Calculations on a-(GeO₂)₀.₇₃₈(La₂O₃)₀.₀₂₆(TeO₂)₀.₂₃₆ with r2SCAN+rVV10 (remark: a learned potential made the glass; this method failed its lab check; its conductivities tend to be low) yield a κ_AF at 600 K of 0.620 W m-1 K-1.

With r2SCAN+rVV10, we obtain for amorphous Al50Y50 oxide (remark: a learned potential made the glass; this method failed its lab check; its conductivities tend to be low) a κ_AF at 600 K of 1.11 W m-1 K-1.

With r2SCAN+rVV10, we obtain for a-C₅₅B₄₀H₅ (2.449 g/cc) (remark: a learned potential made the glass; this method failed its lab check; its conductivities tend to be low) a κ_AF at 600 K of 2.50 W m-1 K-1.

Calculations on a-(HfO₂)₀.₆(WO₃)₀.₄ with r2SCAN+rVV10 (remark: a learned potential made the glass; the cells have voids; this method failed its lab check; its conductivities tend to be low) yield a κ_AF at 600 K of 0.663 W m-1 K-1.

Calculations on a-(SiO₂)₀.₇₇₃(La₂O₃)₀.₂₂₇ with r2SCAN+rVV10 (remark: a learned potential made the glass; this method failed its lab check; its conductivities tend to be low) yield a κ_AF at 600 K of 0.727 W m-1 K-1.

Calculations on a-ZnO–In₂O₃ (75 mol% ZnO, 25 mol% In₂O₃) with r2SCAN+rVV10 (remark: a learned potential made the glass; this method failed its lab check; its conductivities tend to be low) yield a κ_AF at 600 K of 0.851 W m-1 K-1.

Calculations on a-(Ta₂O₅)₀.₄₀₉(TiO₂)₀.₅₄(Sc₂O₃)₀.₀₅₁ with r2SCAN+rVV10 (remark: a learned potential made the glass; this method failed its lab check; its conductivities tend to be low) yield a κ_AF at 100 K of 0.377 W m-1 K-1, a κ_AF at 150 K of 0.530 W m-1 K-1, a κ_AF at 200 K of 0.642 W m-1 K-1, a κ_AF at 250 K of 0.724 W m-1 K-1, a κ_AF at 400 K of 0.865 W m-1 K-1 and a κ_AF at 500 K of 0.911 W m-1 K-1.

With r2SCAN+rVV10, we obtain for a-Si₀.₇₂Ca₀.₁₇Mg₀.₁₁O₀.₅₄N₀.₇₈ (remark: a learned potential made the glass; this method failed its lab check; its conductivities tend to be low) a κ_AF at 100 K of 0.463 W m-1 K-1, a κ_AF at 150 K of 0.696 W m-1 K-1, a κ_AF at 200 K of 0.864 W m-1 K-1, a κ_AF at 250 K of 0.986 W m-1 K-1, a κ_AF at 400 K of 1.20 W m-1 K-1 and a κ_AF at 500 K of 1.27 W m-1 K-1.

With r2SCAN+rVV10, we obtain for a-C₉₄H₆ (3.468 g/cc) (remark: a learned potential made the glass; the glass is under strong stress; this method failed its lab check; its conductivities tend to be low) a κ_AF at 100 K of 0.466 W m-1 K-1, a κ_AF at 150 K of 0.996 W m-1 K-1, a κ_AF at 200 K of 1.58 W m-1 K-1, a κ_AF at 250 K of 2.14 W m-1 K-1, a κ_AF at 400 K of 3.44 W m-1 K-1 and a κ_AF at 500 K of 3.99 W m-1 K-1.

Calculations on amorphous In12Ge11Te77 with r2SCAN+rVV10 (remark: a learned potential made the glass; this method failed its lab check; its conductivities tend to be low) yield a κ_AF at 100 K of 0.128 W m-1 K-1, a κ_AF at 150 K of 0.132 W m-1 K-1, a κ_AF at 200 K of 0.134 W m-1 K-1, a κ_AF at 250 K of 0.134 W m-1 K-1, a κ_AF at 400 K of 0.135 W m-1 K-1 and a κ_AF at 500 K of 0.136 W m-1 K-1.

Calculations on a-Zr₀.₇₉La₀.₂₁O₁.₆N₀.₂ with r2SCAN+rVV10 (remark: a learned potential made the glass; this method failed its lab check; its conductivities tend to be low) yield a κ_AF at 600 K of 1.04 W m-1 K-1.

With r2SCAN+rVV10, we obtain for a-Sb₃₅Te₂₇Se₃₈ (at.%) (remark: a learned potential made the glass; this method failed its lab check; its conductivities tend to be low) a κ_AF at 600 K of 0.169 W m-1 K-1.

Calculations on a-HfO₂–BaO (80 mol% HfO₂, 20 mol% BaO) with r2SCAN+rVV10 (remark: a learned potential made the glass; this method failed its lab check; its conductivities tend to be low) yield a κ_AF at 600 K of 0.801 W m-1 K-1.

With r2SCAN+rVV10, we obtain for a-Si₀.₇₅Zr₀.₂₅ON₀.₆₇ (remark: a learned potential made the glass; this method failed its lab check; its conductivities tend to be low) a κ_AF at 100 K of 0.411 W m-1 K-1, a κ_AF at 150 K of 0.590 W m-1 K-1, a κ_AF at 200 K of 0.720 W m-1 K-1, a κ_AF at 250 K of 0.818 W m-1 K-1, a κ_AF at 400 K of 0.995 W m-1 K-1 and a κ_AF at 500 K of 1.06 W m-1 K-1.

Calculations on a-Si₆₉H₃₁ (1.891 g/cc) with r2SCAN+rVV10 (remark: a learned potential made the glass; this method failed its lab check; its conductivities tend to be low) yield a κ_AF at 100 K of 0.308 W m-1 K-1, a κ_AF at 150 K of 0.391 W m-1 K-1, a κ_AF at 200 K of 0.440 W m-1 K-1, a κ_AF at 250 K of 0.471 W m-1 K-1, a κ_AF at 400 K of 0.513 W m-1 K-1 and a κ_AF at 500 K of 0.525 W m-1 K-1.

With r2SCAN+rVV10, we obtain for a-Al₀.₇Si₀.₃O₀.₆₆N₀.₆₆ (remark: a learned potential made the glass; this method failed its lab check; its conductivities tend to be low) a κ_AF at 100 K of 0.529 W m-1 K-1, a κ_AF at 150 K of 0.848 W m-1 K-1, a κ_AF at 200 K of 1.09 W m-1 K-1, a κ_AF at 250 K of 1.27 W m-1 K-1, a κ_AF at 400 K of 1.58 W m-1 K-1 and a κ_AF at 500 K of 1.68 W m-1 K-1.